With r2SCAN, we obtain for ZrCrSc2S6 (R3) a bulk elastic modulus of 83 GPa.
Calculations on GaAgPdBa (R3m) with PET-OMat-S (machine-learned potential) (remark: without LO-TO splitting) yield a highest Γ-point phonon frequency of 165 cm⁻¹.
Calculations on the point defect Li_Mg in Zn2MgS3 (Imm2) (growth conditions most conducive to defect formation) with r²SCAN with HSE06 band edges (remark: further charges may be stable) yield a ΔHf (EF = E_VBM + Eg/2) of -0.10 eV.
Calculations on Am(IO3)3 (P21/c) with r²SCAN shifted to the HSE06 gap yield an optical absorption edge at 1 μm⁻¹ (direct transitions only) of 3.49 eV, a computed absorption onset relative to the band gap of 0.06 eV, an optical absorption edge at 10 μm⁻¹ (direct transitions only) of 5.55 eV, a linear absorption coefficient (direct transitions, 589 nm) of 0.00 per μm and a maximum theoretical PV efficiency for a 0.5-micrometer-thick absorber (direct absorption only) of 0.9 %.
Calculations on β-CdP2 (P43212) with r²SCAN+rVV10 yield a bulk elastic modulus of 65 GPa.
With r²SCAN+rVV10, we obtain for Ba11P10 (Immm) an electron effective mass along b of 0.55 m0 and a me*[100] of 1.2 m0.
With r²SCAN+rVV10, we obtain for a randomly substituted solid solution of Cd0.625Pb0.375S (P63/mmc) (remark: The cell didn't keep the structure that is given, since the atoms of one kind of site moved 0.66 Å together, its atoms lie 0.49 Å (rms) from their sites and it was strained by 34%, so its values are those of a distorted form) a mean Cd–S bond distance in the given structure of 2.76 Å and a mean Pb–S bond distance in the given structure of 2.91 Å.
With r²SCAN+U, we obtain for V3TiLi3O8 (C2/m) a hole effective mass at 9° from the a axis of 1.4 m0, a m*h,b of 4.0 m0 and a valence-band hole effective mass at an angle of 9° to the reciprocal axis c* of 9.5 m0.
With r²SCAN+rVV10, we obtain for HfTa2Te6 (C2/m) a dNN(Ta–Te) of 2.75 Å and a dNN(Hf–Te) of 2.84 Å.
With r²SCAN+rVV10, we obtain for HfTe2S6 (C2/m) an in-plane electron effective mass of 0.29 m0, an electron effective mass mn* (density of states) of 1.0 m0, an effective density of states at the conduction band edge at 300 K of 2.6e+19 per cm³, a gap to the next-higher conduction band of 0.21 eV, a hole effective mass of 0.48 m0 and a mh* (∥ layers) of 0.34 m0.
With LDA, we obtain for Al5Cu4Mn (P4/mmm) a magnetic moment of 0.09 μ_B/atom.
With r²SCAN+rVV10, we obtain for P-3m1 Ta2C(01-11) on R-3m KLuS2(10-14) (remark: this method failed a lab check: work of separation) an interface separation energy of 1.05 J/m^2.
With r²SCAN+rVV10, we obtain for antiperovskite PbSr3O a volume-specific absorption cross-section σ_abs/V of a small sphere in H₂O (400–700 nm) of 12 μm²/μm³ and a volume-specific absorption cross-section σ_abs/V of a small sphere in H₂O (700–1350 nm) of 4.6 μm²/μm³.
With r²SCAN+U, we obtain for VPu6O12 (P-1) a dNN(V–O) of 2.04 Å and a dNN(Pu–O) of 2.22 Å.
Calculations on In4PdBa (Pmma) with r2SCAN yield a Pd quadrupolar coupling magnitude of 25.0 MHz and a highest zero-field quadrupole resonance frequency of the Pd nuclei of 7.17 MHz.
Calculations on GaScZnO4 (R3m) (for T = 600 K) with r2SCAN yield a lattice thermal conductivity κL of an individual 100 nm crystallite along the a axis of 5.6 W/mK, a b-axis lattice thermal conductivity of a single 100 nm grain of 5.6 W/mK and a lattice contribution to the thermal conductivity along c within one grain of size 100 nm of 2.6 W/mK.
Calculations on Ta2ZrHfSi2 (I4mm) with r2SCAN yield a partial DOS of Hf 5d states at EF per eV and Hf atom of 0.45, a partial DOS of Zr 4d states at EF per eV and Zr atom of 0.50, a partial DOS of Ta 5d states at EF per eV and Ta atom of 0.53 and a partial DOS of Si 3p states at EF per eV and Si atom of 0.12.
With PBEsol, we obtain for Mn4NbZr (F-43m) (parallel spins) a magnetic moment of 0.47 μ_B/atom.
Calculations on Ga2Se3 (I41md) with r²SCAN+rVV10 yield a computed band gap Eg of 2.28 eV. In experiments on Ga2Se3 (phase not stated), the band gap is 1.9 eV.
With r2SCAN, we obtain for ScAgSi2O6 (C2/c) an average Ag vibrational frequency ωav of 87 cm⁻¹, an average Sc vibrational frequency ωav of 289 cm⁻¹, an average Si vibrational frequency ωav of 578 cm⁻¹ and an average O vibrational frequency ωav of 496 cm⁻¹.
With r2SCAN, we obtain for Ta8Zr3Nb (C2/m) a mean atomic volume of 19.3 Å^3/atom.
With HSE06, we obtain for the point defect Sm_U in UK2O4 (I4/mmm) (remark: 4f levels left out) an acceptor level (0/-) above Ev of 1.20 eV, an acceptor level (0/-) below Ec of 2.72 eV, a double acceptor level (-/2-) above Ev of 1.95 eV, a double acceptor level (-/2-) below Ec of 1.97 eV, a triple acceptor level (2-/3-) above Ev of 3.12 eV and a triple acceptor level (2-/3-) below Ec of 0.80 eV.
With HSE06, we obtain for InAsTe3 (P21/m) an E_form of -0.17 eV atom⁻¹.
Calculations on the point defect Se_Br in a sheet of ScBr3 (x_Se = 4.17%) with r²SCAN+D3(BJ)-ATM yield a net μ_spin per cell of 1 Bohr magnetons and a maximum spin magnetic moment on a single atom of 0.643 Bohr magnetons.
With r²SCAN+rVV10, we obtain for HgPb2S2I2 (C2/m) a computed min. direct gap of 2.50 eV and a computed electronic band gap Eg with SOC included of 2.04 eV.
With r²SCAN with HSE06 band edges, we obtain for the point defect V_O in MgSiO3 perovskite (8d site (0.2, 0.55, 0.7), growth conditions most favorable to the defect) a defect formation energy at the valence band maximum (q = +2) of -5.98 eV, a defect formation energy at the valence band maximum (q = +1) of -1.94 eV, a defect formation energy at the valence band maximum (q = 0) of 2.38 eV, a defect formation energy at the valence band maximum (q = -1) of 9.14 eV and a defect formation energy at the valence band maximum (q = -2) of 16.30 eV.
With a hydrogen-like model (on r²SCAN's band mass), we obtain for the point defect Au_i in PdGe64 (R-3m) (remark: a hydrogen-like estimate) a donor ionisation energy (EC − ED) of 0.00 eV and a deepest defect level measured from the nearest band edge of 0.00 eV.
With r2SCAN, we obtain for HfZr2NbN4 (P2/m) an average QTAIM charge of Hf of 2.14 e, an average QTAIM charge of Zr of 1.98 e, an average QTAIM charge of Nb of 1.69 e and an average QTAIM charge of N of -1.95 e.
With r²SCAN+rVV10, we obtain for SrCaZnSbAs (Cmc21) a me*[100] of 0.15 m0, a me*[001] of 0.77 m0 and an electron effective mass along b of 1.1 m0.
Calculations on BiSr6Sb2P (P21/c) with r²SCAN+rVV10 yield an E_form of -1.17 eV atom⁻¹.
With r2SCAN, we obtain for InRhCe (P-62m) (+1.5% (0001) biaxial strain, out-of-plane dimension fixed) a density of states within about 0.2 eV of the Fermi energy of 1.375 states/eV per atom, a strain-induced change in total energy of 5.894 meV per atom and a mean in-plane stress σ∥ (positive = tensile) of 3.227 GPa.
Calculations on As on Al's site in In7AlAs8 (F-43m) (in the growth that favours it most) with r²SCAN+rVV10 with HSE06 band edges (remark: further charges may be stable) yield a ΔHf (EF = E_VBM + Eg/2) of 1.10 eV.